Compound	Space group	Theory	Conventional cell volume [Å³]	Number of formula units Z
barium strontium nickel oxide (Ba2Sr2Ni3O9)	C2	r²SCAN	427.2	2